According to r2SCAN, a neutral Mo antisite on the Nb site (Mo(Nb)) (site 1 of 2) in TaNb2MoCo12 (space group I4mm, No. 107) (supercell size: 32 atoms) has a mean outward relaxation of the nearest neighbours around the defect of -0.030 Å and a displacement d_max of the most displaced host atom of 0.032 Å.
At the r2SCAN level, a neutral Ti vacancy in TiVSi4 (space group C2/m) (36-atom cell) shows a mean outward relaxation of the nearest neighbours around the defect of -0.107 Å and a displacement d_max of the most displaced host atom of 0.213 Å.
At the r2SCAN level, a neutral H vacancy in RbGaPH (space group P3m1) (36-atom cell) shows a mean outward relaxation of the nearest neighbours around the defect of -0.098 Å and a displacement d_max of the most displaced host atom of 0.098 Å.
At the r2SCAN level, a neutral Si vacancy (next to 3 Mo, 5 Si, 1 Ta and 1 W) in Ta2W2MoSi10 (space group Fmm2) (45-atom cell) shows a mean outward relaxation of the nearest neighbours around the defect of -0.004 Å and a displacement d_max of the most displaced host atom of 0.143 Å.
At the PBEsol level, a neutral Mn-on-Li antisite in LiCu3MnSe4 (space group P-43m) (36-atom cell) shows a mean outward relaxation of the nearest neighbours around the defect of -0.065 Å and a displacement d_max of the most displaced host atom of 0.065 Å.
According to r2SCAN, a neutral Cu antisite on the Fe site (Cu(Fe)) in Ti2FePt2CuAl2 (space group P-4m2, No. 115) (supercell size: 32 atoms) has a mean outward relaxation of the nearest neighbours around the defect of 0.021 Å and a displacement d_max of the most displaced host atom of 0.032 Å.